Computed values

| Crystal | Symmetry | System | Theory | Remark | Result |
|---|---|---|---|---|---|
| Mg7Si4O14(OH)2 | C2 | - | AM05 | in the model cell's axes, which needn't be the real crystal's | elastic stiffness coefficient c11 242 GPa; elastic stiffness coefficient c12 61.3 GPa; elastic stiffness coefficient c13 82.4 GPa; elastic stiffness coefficient c33 265 GPa; elastic stiffness coefficient c44 83.3 GPa; elastic stiffness coefficient c66 78.3 GPa |
| Au4Nb3 | I4/mmm, no. 139 | - | MACE-MPA-0 (machine-learned potential) | - | elastic stiffness coefficient c11 178.4 GPa; elastic stiffness coefficient c12 189.4 GPa; elastic stiffness coefficient c13 146.8 GPa; elastic stiffness coefficient c33 263.0 GPa; elastic stiffness coefficient c44 55.45 GPa |
| Cu4Nb | I4/m, no. 87 | - | PET-OMat-S (machine-learned potential) | - | elastic stiffness coefficient c11 189.3 GPa; elastic stiffness coefficient c12 129.1 GPa; elastic stiffness coefficient c13 121.3 GPa; elastic stiffness coefficient c33 194.3 GPa; elastic stiffness coefficient c44 34.70 GPa |
| PdPt2Sb2 | R-3m | - | SevenNet-0 (machine-learned potential) | - | elastic stiffness coefficient c11 131.3 GPa; elastic stiffness coefficient c12 135.0 GPa; elastic stiffness coefficient c13 114.4 GPa; elastic stiffness coefficient c33 195.8 GPa; elastic stiffness coefficient c44 33.33 GPa |
| AgGaS2 | P3m1 | on the lattice of AgAlS2 | PET-OMat-S (machine-learned potential) | - | elastic stiffness coefficient c11 103.8 GPa; elastic stiffness coefficient c12 73.99 GPa; elastic stiffness coefficient c13 55.02 GPa; elastic stiffness coefficient c33 182.2 GPa; elastic stiffness coefficient c44 8.93 GPa |
| MgBaO2 | P4/nmm, no. 129 | - | rigid-ion Morse (force field) | doubtful: the cell is unstable against strain in DFT | elastic stiffness coefficient c11 119.2 GPa; elastic stiffness coefficient c12 133.8 GPa; elastic stiffness coefficient c13 30.09 GPa; elastic stiffness coefficient c33 163.4 GPa; elastic stiffness coefficient c44 25.26 GPa |
| CrNaTe2 | R-3m, no. 166 | at the lattice parameters of AgCrTe2 | r2SCAN | - | elastic stiffness coefficient c11 73.65 GPa; elastic stiffness coefficient c12 23.15 GPa; elastic stiffness coefficient c33 159.1 GPa; elastic stiffness coefficient c44 -25.09 GPa; largest on-site spin moment 3.227 μ_B |
| Cu2AlBiO6 | R3 | - | PBEsol | doubtful: the cell is unstable against strain in DFT | elastic stiffness coefficient c11 240.4 GPa; elastic stiffness coefficient c12 177.4 GPa; elastic stiffness coefficient c13 105.0 GPa; elastic stiffness coefficient c33 208.4 GPa; elastic stiffness coefficient c44 -4.33 GPa |